First-principles data

MACE-MPA-0 (machine-learned potential) predicts that tetragonal Au<sub>4</sub>Cu<sub>3</sub>Zn in I4/mmm has a cell volume V (Z = 2) of 245.2 Å³.

r²SCAN predicts that orthorhombic YRuSn<sub>2</sub> in Cmcm has a cell volume V (16 atoms) of 346.7 Å³.